A sulfur–indium defect pair (SO–InZn) in B4 zinc monoxide was studied in hybrid DFT (HSE06), where its binding energy of the complex (In_Zn^{•} + S_O^{×} -> (In_Zn–S_O)^{•}, positive if bound) equals -0.10 eV.